DFT results

When K2InAlSn4 in Cc (temperature: 900, bands: hse06, carriers: electrons, doping: 19) is calculated with phonons at Γ and the response to a field (r2SCAN+rVV10), the static permittivity, as AMSET was given it is 21.0 and the polar phonon's effective energy is 8 meV.
We ran phonons at Γ and the response to a field (r2SCAN+rVV10) on γ-In2Se3 and found that its static permittivity, as AMSET was given it is 12.7 and its polar phonon's effective energy is 23 meV.
When Cu2CdSiSe3S in Cm is calculated with phonons at Γ and the response to a field (r2SCAN), the static permittivity, as AMSET was given it is 10.7 and the polar phonon's effective energy is 23 meV.
When Sb2TeSe2 in P-3m1 (temperature: 600, bands: hse06, carriers: holes, doping: 19) is calculated with phonons at Γ and the response to a field (r2SCAN+rVV10), the static permittivity, as AMSET was given it is 170.0 and the polar phonon's effective energy is 21 meV.